First-principles data

formula	symmetry	theory	result
monoclinic AuMoTa	#12	DFT-r2SCAN	unit-cell volume 203.4 Å³; number of atoms in the cell 12; volume per atom 16.95 Å³
monoclinic CGa3P3Si	#6	DFT-r2SCAN	unit cell volume 138.1 Å³; number of formula units Z 1
tetragonal Ca4Co3In16	#123	DFT-r2SCAN	conventional cell volume 528.8 Å³; number of atoms in the cell 23; volume per atom 22.99 Å³
monoclinic Al3InO6	#7	SevenNet-0 (machine-learned potential)	conventional cell volume 188.6 Å³; number of formula units Z 2
KNaMg2Si4O10F2	C2/m	DFT-PBEsol	volume of the unit cell 488.8 Å³; number of atoms in the cell 40
orthorhombic S3SnTh	#62	r2SCAN+rVV10	unit-cell volume (20 atoms) 574.8 Å³; volume per atom 28.74 Å³
monoclinic C5Ge2Si3	#8	PET-OMat-S (machine-learned potential)	conventional cell volume 222.6 Å³; number of formula units Z 2
rhombohedral As2NaSn2	#166	r2SCAN+rVV10	unit cell volume (hexagonal axes, 15 atoms) 381.8 Å³; volume per atom 25.45 Å³
tetragonal Al2CeGa2	#139	PET-OMat-S (machine-learned potential)	conventional cell volume 198.5 Å³; number of atoms in the cell 10
orthorhombic K2O2Zn	#71	DFT-PBEsol	unit cell volume (Z = 2) 174.2 Å³
Au2Zn2In	P4/mbm	r2SCAN+SOC	cell volume 178.5 Å³; number of formula units Z 2; volume per atom 17.85 Å³
tetragonal AgZn4	#139	PET-OMat-S (machine-learned potential)	cell volume (10 atoms) 155.7 Å³
LaIrGe3	I4mm	DFT (LDA)	unit cell volume 191.4 Å³; number of atoms in the cell 10
tetragonal Bi2Se4Sn	#119	DFT-PBEsol	cell volume V (Z = 2) 398.7 Å³
tetragonal GeS4Sc2	#119	PET-OMAD-S (machine-learned potential)	unit cell volume 278.9 Å³; number of atoms in the cell 14
MgCdZnSe3	P3m1	DFT-PBEsol	unit-cell volume 153.3 Å³; number of atoms in the cell 6
Ta8Ge	I4/mmm	DFT-HSE06	unit cell volume 319.4 Å³; number of formula units Z 2
tetragonal NbW7	#123	HISS+SOC	conventional cell volume 128.0 Å³; number of atoms in the cell 8
cubic lutetium fluoride (LuF3)	#221	rSCAN	volume of the unit cell 77.84 Å³; number of atoms in the cell 4; volume per atom 19.46 Å³
N2H7I	Pbcn	r2SCAN+rVV10	unit-cell volume (Z = 4) 508.8 Å³
monoclinic Al2BGaInP5	#8	DFT-r2SCAN	unit cell volume 387.3 Å³; number of formula units Z 2
tetragonal PdPt5V4	#123	PET-MAD-S 1.6 (machine-learned potential)	unit cell volume 142.4 Å³; number of atoms in the cell 10
cubic CoNiSi	#216	DFT-PBE	cell volume (12 atoms) 154.1 Å³
Ba3NpO6	C2/m	r2SCAN+U	volume of the conventional unit cell (Z = 2) 367.6 Å³; volume per atom 18.38 Å³
PtIrBrCl7	C222	r2SCAN+rVV10	unit-cell volume (Z = 4) 958.4 Å³
trigonal Cd2H2O3	#164	PBEsol+D3(BJ)	unit cell volume (7 atoms) 74.35 Å³; volume per atom 10.62 Å³
HgS	P42/mnm	PET-OMAD-S (machine-learned potential)	cell volume 212.8 Å³; number of atoms in the cell 8
orthorhombic Al3Ga2Rh	#71	MACE-MPA-0 (machine-learned potential)	unit-cell volume (Z = 2) 195.1 Å³
tetragonal AlFe2LiO8Rh2	#96	r2SCAN+U	conventional cell volume 572.3 Å³; number of atoms in the cell 56; volume per atom 10.22 Å³
monoclinic BiMgMn2Pd4	#12	DFT-PBEsol	unit cell volume 256.8 Å³; number of formula units Z 2; volume per atom 16.05 Å³
Sn4H6Cl10Ge4	P-1	r2SCAN+D3(BJ)	unit cell volume (24 atoms) 589.4 Å³
B1 lanthanum monotelluride	-	DFT-PBEsol	conventional cell volume (8 atoms) 261.0 Å³; volume per atom 32.63 Å³